Q: What does PBEsol give for C40 TaGe<sub>2</sub>?
A: The DOS near E<sub>F</sub> (about ±0.2 eV) is 0.371 states/eV per atom.

Q: What does r2SCAN+rVV10 give for the 237Np Mössbauer spectrum of NpS2Br2 (C2/m)?
A: The chemical isomer shift of neptunium with respect to NpAl<sub>2</sub> is 6 mm/s.

Q: What does r²SCAN give for α-Ta<sub>2</sub>C (P-3m1)?
A: The shear elastic modulus is 149 GPa and the modulus of elasticity is 377 GPa.

Q: What does r²SCAN give for CaNi<sub>5</sub>Zn<sub>7</sub> (Imm2)?
A: The resistivity–mean free path product along the worst axis is 28.7 ×10⁻¹⁶ Ω m².

Task: estimate the r2SCAN+rVV10 result for SiS<sub>2</sub> (100) (P2<sub>1</sub>/c).
Answer: surface ionization potential 6.79 eV

Task: estimate the r2SCAN+rVV10 result for VS2 (P-6m2).
Answer: shortest V–S distance 2.36 Å

Task: estimate the PET-OMat-S (machine-learned potential) result for Mg2Co2Ga (Immm).
Answer: volume per atom 15.4 Å³/atom

Task: estimate the r²SCAN result for V4W3Fe (P4/mmm).
Answer: maximum local spin magnetic moment μ<sub>spin</sub> within a sphere 2.40 μ_B

Task: estimate the r²SCAN result for Ra<sub>3</sub>Y<sub>2</sub>Cu<sub>2</sub>PtO<sub>10</sub> (C2/m).
Answer: energy above the ground-state hull 0.0 meV per atom, cohesive energy 5.37 eV per atom, mass density 8.27 g cm⁻³ and formation energy with SOC -2.346 eV per atom

Task: estimate the r2SCAN+rVV10 result for Cs<sub>2</sub>RbAlAs<sub>2</sub> (Ibam).
Answer: average Bader charge of Cs 0.69 e, average Bader charge of Rb 0.70 e, average Bader charge of Al 1.89 e and average Bader charge of As -1.99 e

Task: estimate the r²SCAN result for TiGe (Cmcm).
Answer: bare plasma frequency ω<sub>pl</sub> 2.82 eV, r.m.s. Fermi speed 3.28 ×10⁵ m/s, resistivity–mean free path product (ρλ) 22.1 ×10⁻¹⁶ Ω m², plasma frequency along the direction where it is lowest 2.73 eV, largest principal plasma frequency 2.99 eV and resistivity–mean free path product along the best axis 19.5 ×10⁻¹⁶ Ω m²

Task: estimate the r2SCAN+rVV10 result for Rb<sub>2</sub>Cr<sub>2</sub>TiTe<sub>6</sub> (C2/m).
Answer: Cr magnetic moment 3.15 μ_B and Ti magnetic moment 0.17 μ_B

Q: What does r2SCAN+rVV10 give for P63/mmc AuSn(10-11) on F-43m BeTe(110)?
A: The minimum interfacial distance is 2.28 Å and the interface dipole barrier is -0.06 eV.

Task: estimate the HSE06 result for a nearest-neighbor Na<sub>Cu</sub>–Vac<sub>Cu</sub> pair in Cu<sub>2</sub>O (Pn-3m) (remark: the host may rearrange around v_Cu(0)).
Answer: binding energy of the complex for E<sub>F</sub> at the VBM (positive means attraction) 0.58 eV and binding energy of the complex for neutral pair from neutral constituents (positive means attraction) 0.58 eV

Q: What does r2SCAN+rVV10 give for C<sub>17</sub>H<sub>9</sub>ClO<sub>3</sub> (P-1)?
A: The number of electrons in occupied 2p states per C atom is 2.7, the centroid of the occupied C 2p PDOS (E<sub>VBM</sub> = 0) is -4.83 eV, the number of electrons in occupied 1s states per H atom is 0.7, the centroid of the occupied H 1s PDOS (E<sub>VBM</sub> = 0) is -5.56 eV, the number of electrons in occupied 2p states per O atom is 4.5 and the centroid of the occupied O 2p PDOS (E<sub>VBM</sub> = 0) is -3.74 eV.

Q: What does r²SCAN give for YbNiSi<sub>2</sub> (Cmcm)?
A: The volume per atom is 16.0 Å³/atom.

Q: What does r²SCAN give for Y<sub>2</sub>AgIn<sub>8</sub> (P4/mmm)?
A: The DOS at the Fermi level is 0.37 per eV per atom.

Task: estimate the r2SCAN+SOC result for TbRuAsO (P4/nmm) (remark: The undoped crystal's own electrons and holes change the coefficient by 10 μV/K or more up to 10²¹ per cm³ at 300 K, up to 10²¹ at 600 K and up to 10²¹ at 900 K, and the second set's often at heavier doping and lower temperature too. Those values hang on the overlap, and on giving electrons and holes the same relaxation time. r2SCAN can close a real gap. In the DFT code and without spin-orbit coupling, HSE06 gives these bands no gap).
Answer: undoped conductivity σ along lattice vector a divided by scattering time τ at room temperature 230 ×10¹⁸ per Ω m s, undoped conductivity σ along lattice vector a divided by scattering time τ at 600 K 230 ×10¹⁸ per Ω m s, undoped conductivity σ along lattice vector a divided by scattering time τ at 900 K 220 ×10¹⁸ per Ω m s, σ<sub>c</sub>/τ (undoped, 300 K) 2.8 ×10¹⁸ per Ω m s, σ<sub>c</sub>/τ (undoped, 600 K) 2.9 ×10¹⁸ per Ω m s and σ<sub>c</sub>/τ (undoped, 900 K) 3.1 ×10¹⁸ per Ω m s

Q: What does r²SCAN give for the point defect Vac<sub>Cu</sub> (q = 0) in a sheet of Cu<sub>2</sub>MoCl<sub>6</sub> (calculated in a cell of 36 atoms)?
A: The height difference Δz between the highest and lowest atoms is 2.995 Å, the mean outward displacement of first-shell atoms from the defect site is 0.027 Å and the maximum host-atom displacement is 0.162 Å.

Task: estimate the r2SCAN+SOC result for MgMnV4O12 (P1).
Answer: MAE density 0.43 MJ/m³, magnetocrystalline anisotropy (MCA) 0.26 meV per magnetic atom, magnetocrystalline anisotropy field μ₀H_A 3.6 T, magnetic hardness parameter κ 2.43, theoretical maximum energy product 18 kJ/m³ and magnetic polarization J (spin only) 0.30 T

Q: What does r2SCAN+rVV10 shifted to the HSE06 gap give for C17H12N2O (P-1)?
A: The energy at which direct absorption first reaches 10 per micrometre is 3.14 eV, the direct-transition absorption coefficient α(589 nm) is 0.00 per μm and the photovoltaic efficiency limit of a 0.5 μm film from direct optical transitions is 5.2 %.

Q: What does PET-OMat-S (machine-learned potential) give for CsBiS<sub>2</sub> (R3m)?
A: The B<sub>0</sub> is 35 GPa.

Q: What does r²SCAN give for Ni<sub>8</sub>Si<sub>2</sub>As (Immm)?
A: The number of electrons in occupied 3d states per Ni atom is 8.9, the Ni 3d-band center vs. E<sub>F</sub> (occupied states) is -2.15 eV, the number of electrons in occupied 3p states per Si atom is 3.2, the Si 3p-band center vs. E<sub>F</sub> (occupied states) is -4.88 eV, the number of electrons in occupied 4s states per As atom is 1.6 and the As 4s-band center vs. E<sub>F</sub> (occupied states) is -12.95 eV.

Task: estimate the HSE06 result for Ag<sub>2</sub>FeSnS<sub>4</sub> (Fmm2).
Answer: maximum local spin moment 3.554 μ_B